| compound | space group | theory | result |
|---|---|---|---|
| monoclinic Na₂Mg(SO₄)₂·4H₂O | P2₁/c, No. 14 | r2SCAN + SOC | valence-band spin splitting 0.00 meV; VB spin-splitting coefficient α 0.00 eV Å; conduction-electron spin splitting 0.00 meV; CB spin-splitting coefficient α 0.00 eV Å |
| triclinic C₁₀H₂₄Ga₂I₆P₂ | P1̄, No. 2 | r2SCAN + SOC | valence-band spin splitting 0.00 meV; VB spin-splitting coefficient α 0.00 eV Å; conduction-electron spin splitting 0.00 meV; CB spin-splitting coefficient α 0.00 eV Å |
| monoclinic Na₂LaAcS₄ | P2/m, No. 10 | r2SCAN + SOC | valence-band spin splitting 0.00 meV; VB spin-splitting coefficient α 0.00 eV Å; conduction-electron spin splitting 0.00 meV; CB spin-splitting coefficient α 0.00 eV Å |
| C15H17O4P | P21 | r2SCAN + SOC | valence-band spin splitting 0.00 meV; conduction-electron spin splitting 0.00 meV |